Computed values

At the r2SCAN+SOC level, chalcopyrite CdGeP2 (I-42d) shows an undoped Seebeck coefficient at 900 K in the density-of-states scattering model of -670 uV/K.